Simulation summary

| Compound | Space group | Functional | Result |
|---|---|---|---|
| Ni5PdTe12 | C2/m, monoclinic | r2SCAN+rVV10 | average partial charge on nickel by Bader partitioning 0.08 e; average partial charge on palladium by Bader partitioning -0.19 e; average partial charge on tellurium by Bader partitioning -0.02 e |
| Ca5AuZn2 | I4/mcm | DFT (r2SCAN) | average partial charge on calcium by Bader partitioning 1.25 e; average partial charge on gold by Bader partitioning -2.92 e; average partial charge on zinc by Bader partitioning -1.66 e |
| LaNiSn2 | Cmcm, orthorhombic | DFT (r2SCAN) | average partial charge on lanthanum by Bader partitioning 1.48 e; average partial charge on nickel by Bader partitioning -0.64 e; average partial charge on tin by Bader partitioning -0.42 e |
| Li3SmBi2 | P-3m1, trigonal | DFT (r2SCAN) | average partial charge on lithium by Bader partitioning 0.86 e; average partial charge on samarium by Bader partitioning 1.58 e; average partial charge on bismuth by Bader partitioning -2.08 e |
| BaCu2Ag | R-3m, rhombohedral | DFT (r2SCAN) | average partial charge on barium by Bader partitioning 1.21 e; average partial charge on copper by Bader partitioning -0.34 e; average partial charge on silver by Bader partitioning -0.52 e |
| La2NiB10 | Pbam, orthorhombic | DFT (r2SCAN) | average partial charge on lanthanum by Bader partitioning 1.72 e; average partial charge on nickel by Bader partitioning 0.02 e; average partial charge on boron by Bader partitioning -0.35 e |
| LiPaIr | P4/nmm, tetragonal | DFT (r2SCAN) | average partial charge on lithium by Bader partitioning 0.84 e; average partial charge on protactinium by Bader partitioning 1.43 e; average partial charge on iridium by Bader partitioning -2.27 e |
| Cr5Se8 | C2/m, monoclinic | DFT (r2SCAN) | average partial charge on chromium by Bader partitioning 1.24 e; average partial charge on selenium by Bader partitioning -0.77 e |
| CaPTe3 | P21/c, monoclinic | r2SCAN+rVV10 | average partial charge on calcium by Bader partitioning 1.49 e; average partial charge on phosphorus by Bader partitioning -0.19 e; average partial charge on tellurium by Bader partitioning -0.43 e |
| Ca3GdSb3 | Cc, monoclinic | r2SCAN+rVV10 | average partial charge on calcium by Bader partitioning 1.38 e; average partial charge on gadolinium by Bader partitioning 1.57 e; average partial charge on antimony by Bader partitioning -1.91 e |
| Ca3Ni3In | Cmcm | DFT (r2SCAN) | average partial charge on calcium by Bader partitioning 1.29 e; average partial charge on nickel by Bader partitioning -1.11 e; average partial charge on indium by Bader partitioning -0.54 e |
| Pd12Cu6Sb | R-3 | DFT (r2SCAN) | average partial charge on palladium by Bader partitioning -0.19 e; average partial charge on copper by Bader partitioning 0.25 e; average partial charge on antimony by Bader partitioning 0.74 e |
| CuPtS2 | Pmna, orthorhombic | DFT (r2SCAN) | average partial charge on copper by Bader partitioning 0.66 e; average partial charge on platinum by Bader partitioning 0.26 e; average partial charge on sulfur by Bader partitioning -0.46 e |
| Mg2Zn2In3 | Cmmm | DFT (r2SCAN) | average partial charge on magnesium by Bader partitioning 1.52 e; average partial charge on zinc by Bader partitioning -0.96 e; average partial charge on indium by Bader partitioning -0.37 e |
| Na2PbGeCl6 | R3 | r2SCAN+rVV10 | average partial charge on sodium by Bader partitioning 0.88 e; average partial charge on lead by Bader partitioning 1.32 e; average partial charge on germanium by Bader partitioning 1.20 e; average partial charge on chlorine by Bader partitioning -0.71 e |
| HfZr4Cu | P4/mmm, tetragonal | DFT (r2SCAN) | average partial charge on hafnium by Bader partitioning -0.35 e; average partial charge on zirconium by Bader partitioning 0.41 e; average partial charge on copper by Bader partitioning -1.28 e |
| CsLa2CuS4 | Cmcm, orthorhombic | r2SCAN+rVV10 | average partial charge on cesium by Bader partitioning 0.79 e; average partial charge on lanthanum by Bader partitioning 1.89 e; average partial charge on copper by Bader partitioning 0.46 e; average partial charge on sulfur by Bader partitioning -1.26 e |
| CrNbS4 | P2/m | r2SCAN+rVV10 | average partial charge on chromium by Bader partitioning 1.38 e; average partial charge on niobium by Bader partitioning 2.03 e; average partial charge on sulfur by Bader partitioning -0.85 e |
| CeBiOS2 | P4/nmm, tetragonal | r2SCAN+rVV10 | average partial charge on cerium by Bader partitioning 2.13 e; average partial charge on bismuth by Bader partitioning 1.26 e; average partial charge on oxygen by Bader partitioning -1.29 e; average partial charge on sulfur by Bader partitioning -1.05 e |
| Sr2Cu(PO4)2 | C2/m, monoclinic | r2SCAN+U | average partial charge on strontium by Bader partitioning 1.70 e; average partial charge on copper by Bader partitioning 1.27 e; average partial charge on phosphorus by Bader partitioning 3.86 e; average partial charge on oxygen by Bader partitioning -1.55 e |